First-principles data

| compound | space group | theory | ΔH_f [eV atom⁻¹] |
|---|---|---|---|
| Zr2CoNiIr2Al2 | P-4m2 | r2SCAN | -0.81 |